Formula; Space group; Theory; Remark; Result
EuCoTeO6; P-31c; r²SCAN+U; -; net magnetization 0.00 μB per atom
amorphous Hf–Zr–Lu–O (26.8 at.% Hf, 3.7 at.% Zr, 3.4 at.% Lu and 66.1 at.% O); -; r²SCAN+rVV10; a learned potential made the glass; specific mass 9.05 g/cm3